Calculated properties

Formula & Space group & System & Theory & Result \\
\hline
chalcopyrite GaCuTe$_{2}$ & - & - & r2SCAN & volume 27 Å³ per atom \\
Cu$_{5}$Sc & F$\bar{4}$3m & - & LDA & density of states within about 0.4 eV of the Fermi level 0.519 states/eV per atom \\
XeF$_{2}$(110)/Ba$_{2}$HfS$_{4}$(001) stack & - & - & r2SCAN+rVV10 with HSE06 band edges & valence offset (film less substrate) -1.83 eV; conduction offset (film less substrate) 0.43 eV \\
ZnCd$_{7}$Te$_{8}$ & F$\bar{4}$3m & conduction electrons & r2SCAN + SOC & Seebeck coefficient at 600 K (doping 1e+18 per cm³) -288 μV/K; Seebeck coefficient at 600 K (doping 1e+19 per cm³) -122 μV/K \\
GaNaCl$_{3}$Br & Cm & -1.2% [010] uniaxial strain & PBEsol & energy relative to the unstrained cell 0.438 meV/atom; uniaxial stress, positive in tension -0.111 GPa \\
Hf$_{2}$RhN$_{2}$ & I4/mmm & - & r2SCAN & resistivity times mean free path along worst axis 66.0 ×10⁻¹⁶ Ω m² \\
Al$_{5}$Cu$_{2}$AgNi$_{2}$ & C2/m & (010) biaxial strain, ε = +2.4% & r2SCAN & longest distance from Ni to its first shell of neighbours 2.854 Å; strain normal to the (010) plane -1.519 % \\
Ta$_{2}$Ca$_{2}$O$_{7}$ & Cmc2$_{1}$ & conduction electrons & HSE06 + SOC & highest power factor over relaxation time (300 K) 4.4 ×10¹⁰ W/(m K² s); highest power factor over relaxation time (600 K) 9.1 ×10¹⁰ W/(m K² s); highest power factor over relaxation time (900 K) 14 ×10¹⁰ W/(m K² s) \\
TlLiNa$_{2}$I$_{4}$ & Cmmm & - & PBEsol & bulk modulus 19 GPa \\
Au$_{5}$CuSc$_{6}$ & Cmmm & - & r2SCAN & mean Bader charge (Sc) 1.63 e; mean Bader charge (Cu) -1.04 e; mean Bader charge (Au) -1.75 e \\
Rh$_{2}$SrP$_{4}$ & I4/mmm & - & r2SCAN & nearest neighbours (P–P) 2.22 Å; nearest neighbours (Rh–P) 2.30 Å; nearest neighbours (Sr–P) 3.20 Å \\
AlMgSr & Imm2 & - & r2SCAN & mean Bader charge (Sr) 1.26 e; mean Bader charge (Mg) 0.85 e; mean Bader charge (Al) -2.10 e \\
SnNa$_{2}$F$_{6}$ & P4$_{2}$/mnm & - & HSE06 & theoretical band gap 7.7 eV \\
Cu$_{4}$PbCaO$_{6}$ & Pmm2 & superlattice with 1/1 periodicity & PBEsol & density of states within about 0.4 eV of the Fermi level 0.314 states/eV per atom; shear modulus (Hill average) 24.28 GPa; Young's modulus (Hill average) 65.27 GPa; highest zone-centre vibration of the computed cell 616.8 cm⁻¹; Poisson's ratio (Hill average) 0.344; longitudinal speed of sound in a polycrystal 4.004 km/s \\
CuCa$_{2}$N$_{2}$ & I4/mmm & - & HSE06 & sizes of the largest moments within atomic spheres (N) 0.31 μB; sizes of the largest moments within atomic spheres (Cu) 0.25 μB \\
W$_{3}$Y$_{2}$Ba$_{6}$O$_{18}$(01$\bar{1}$2) surface & R$\bar{3}$m & outermost layer Y, subsurface BaO, from the bulk band edges & r2SCAN & surface ionization energy 3.3 eV \\